DFT results

Within HSE06 hybrid DFT, triclinic FeOF3 in P-1 is found to have a theoretical band gap of 2.91 eV.

Within r2SCAN meta-GGA, hexagonal Co3NbB2 in P6/mmm is found to have a CIELAB lightness L* of 81, a CIELAB red-green coordinate a* of 0.00, a yellowness (b*) of 5 and a CIELAB chroma C* of 5.

double perovskite Ba2YBiO6 in Fm-3m was studied in r2SCAN meta-GGA (remark: has imaginary modes), where its electronic dielectric constant equals 4.31, its real part of the refractive index equals 2.08, its optical birefringence equals 0.000, its normal-incidence reflectance below the band gap equals 0.123, its electronic polarizability equals 20.0 Å³ per formula unit and its max. polar LO freq. equals 676 cm⁻¹.

Within r2SCAN+rVV10, monoclinic GaCu2Te3 in Cc is found to have a ρλ figure of merit along the worst transport axis of 35.0 ×10⁻¹⁶ Ω m².

Sc replacing Cu in tetragonal Cu2SrO2 in I41/amd (1/12 substitution) was studied in WC (remark: doubtful: it includes the strain energy of another functional's geometry), where its ΔE_sub equals -1.11 eV.

Within r2SCAN meta-GGA, HfPd5Ag2 in I4/mmm is found to have a density of electronic states at ε_F of 0.32 per eV per atom.

Within r2SCAN meta-GGA, Sc6Si2Se3S in C2/m is found to have an average interband contribution to Im(ε) in the 800–2500 nm range of 7.8.

Within r2SCAN with HSE06 band edges, F replacing O in rhombohedral WMg3O6 in R-3 (on the 18f position with (x, y, z) = (0.02, 0.2, 0.4)) (remark: further charges may be stable) is found to have a zero-phonon line for hole capture in charge state 0 of 3.58 eV, a Franck–Condon shift for hole capture at charge 0 of 1.19 eV, an average phonon energy for hole capture in charge state 0 of 75 meV, a lower-bound estimate of the Huang–Rhys parameter S for hole trapping in charge state 0 of 15.8, a classical hole capture barrier from the configuration coordinate diagram (initial charge 0) of 1.20 eV and a peak photon energy emitted if hole capture by the 0 charge state is radiative of 2.39 eV.

Sc6SbAs2Te3 in C2/m was studied in r2SCAN meta-GGA, where its Drude plasma frequency equals 2.61 eV, its Fermi-surface rms average of v_F equals 3.92 ×10⁵ m/s, its ρλ equals 30.3 ×10⁻¹⁶ Ω m², its smallest principal plasma frequency equals 2.03 eV, its largest principal value of ω_p equals 3.17 eV and its ρλ product along the best axis equals 20.9 ×10⁻¹⁶ Ω m².

Within Boltzmann equation in r2SCAN+rVV10, ZnInAsS in R3m is found to have a ratio of coherence conductivity κ_c to total lattice thermal conductivity κ_L at room temperature (BTE with the r2SCAN functional) of 1.27 %, an anisotropy factor κ_lat(max)/κ_lat(min) at room temperature from the BTE with the r2SCAN meta-GGA of 1.03, a smallest eigenvalue of the κ_L tensor at room temperature (r2SCAN-BTE) of 8.49 W/m-K, a mean fractional phonon linewidth at room temperature from r²SCAN Boltzmann transport calculations of 3.28 % and an average κ_lat (r2SCAN+vdW, 300 K) of 8.57 W/m-K.

IOF3 in P212121 was studied in r2SCAN+rVV10 and r2SCAN (remark: signs depend on the cell's orientation), where its piezoelectric modulus d14 equals -11.8 pC/N, its piezoelectric modulus d25 equals -12.8 pC/N and its piezoelectric modulus d36 equals -6.8 pC/N.

Within r2SCAN+U+rVV10, trigonal NiRbCs2Br6 in P-3m1 is found to have a saturation magnetisation μ_0M_s of 0.030 T and a spin polarisation P(E_F) of 100 %.

Within r2SCAN meta-GGA, tetragonal RuTlKF6 in I-4m2 is found to have a ΔE_hull of 23 meV per atom, a crystal binding energy relative to isolated atoms of 3.92 eV atom⁻¹, a mass density of 5.07 g/cm³ and a ΔE_f with SOC of -2.288 eV atom⁻¹.

TlGdS2 in P63/mmc was studied in r2SCAN+rVV10 shifted to the HSE06 gap, where its n_o(589 nm) equals 2.78 and its refractive index at 589 nm for light polarized along c equals 2.84.

Ge33Se48Si19 glass was studied in HSE06 hybrid DFT (remark: a learned potential made the glass), where its theoretical band gap excluding tail states equals 1.889 eV.

Within r2SCAN with spin–orbit coupling, MnIrPtGa in I-4m2 is found to have a m_L(Mn) with spins along the c direction of 0.053 Bohr magnetons.

Within r2SCAN meta-GGA, the (100) surface of Zr4CuO2 in Cmcm (ending in Zr4CuO2 over Zr4CuO2) is found to have an outward shift δz of outer Cu atoms with respect to mid-slab of 0.13 angstrom and an outward shift δz of outer O atoms with respect to mid-slab of -0.16 angstrom.

In replacing Cd in trigonal ordered Cd0.5Zn0.5Te in P3m1 was studied in r2SCAN+rVV10 with HSE06 band edges, where its (-1/+1) charge transition level above the VBM equals 1.55 eV and its (-1/+1) charge transition level below the CBM equals 0.14 eV.

orthorhombic SnInZr in Cmcm was studied in r2SCAN meta-GGA, where its elastic modulus c11 equals 148 GPa, its elastic modulus c12 equals 59.5 GPa, its elastic modulus c13 equals 88.2 GPa, its elastic modulus c22 equals 125 GPa, its elastic modulus c23 equals 47.2 GPa and its elastic modulus c33 equals 168 GPa.

P6/mmm AlB2(0001) on Pnnm Pd2B(010) was studied in r2SCAN+rVV10, where its separation work equals 2.88 J/m^2, its shortest nearest-neighbor distance across the interface equals 2.21 angstrom and its contact potential difference V_CPD equals -0.261 eV.

K2SmHoTe4 in P2/m was studied in r2SCAN+rVV10, where its formation energy equals -1.66 eV atom⁻¹.

Within r2SCAN meta-GGA, hexagonal Bi2Si3O9 in P63/m is found to have a F_vib including zero-point energy at 50 K of 84 meV per atom, a F_vib including zero-point energy at 100 K of 82 meV per atom, a F_vib including zero-point energy at 200 K of 73 meV per atom, a F_vib including zero-point energy at 298 K of 57 meV per atom, a F_vib including zero-point energy at 600 K of -25 meV per atom and a F_vib including zero-point energy at 1000 K of -185 meV per atom.

Nb6Co16Si7 in Fm-3m was studied in r2SCAN meta-GGA, where its average Bader charge of Nb equals 1.18 e, its average Bader charge of Co equals -0.48 e and its average Bader charge of Si equals 0.08 e.

trigonal Sn9Si2C in P3m1 was studied in r2SCAN meta-GGA, where its formation energy equals 0.39 eV atom⁻¹.

rhombohedral Sc2N in R-3m was studied in r2SCAN meta-GGA, where its number of interstitial electrons per formula unit equals 0.67.

Zr replacing Y in triclinic W2CuYO8 in P-1 (at the chemical potential limit most favorable to the defect) was studied in r2SCAN with HSE06 band edges (remark: further charges may be stable), where its formation energy at the VBM for charge state +2 equals 0.45 eV, its formation energy at the VBM for charge state +1 equals 0.14 eV, its formation energy at the VBM for charge state 0 equals 1.83 eV and its formation energy at the VBM for charge state -2 equals 7.32 eV.

Within r2SCAN+rVV10, orthorhombic MoSnTe4 in Pmmn is found to have an average volume per atom of 29.0 Å³/atom.

orthorhombic Si2CSn in Fmm2 (biaxial ε_∥ = -1.5%, (010) plane) was studied in HISS, where its elastic strain energy equals 7.660 meV per atom and its average in-plane stress (tensile positive) equals -4.317 GPa.

monoclinic Cr2AlNa3Se6 in C2/m was studied in r2SCAN meta-GGA, where its conduction-band effective mass equals 1.20 m_0.

Within r2SCAN shifted to the HSE06 gap, tetragonal Cu2SrSiS4 in I-42m is found to have a n_o(589 nm) of 2.64 and a refractive index at 589 nm for light polarized along c of 2.44.

B20-type manganese monogermanide(110) surface (Ge termination above MnGe) was studied in r2SCAN meta-GGA, where its work function equals 4.68 eV.

orthorhombic Cs3AsSe4 in Pnma was studied in r2SCAN+rVV10 shifted to the HSE06 gap, where its refractive index for 589 nm light polarised parallel to the a-axis equals 2.27, its RI at 589 nm (along b) equals 2.26 and its refractive index at 589 nm for light polarized along c equals 2.22.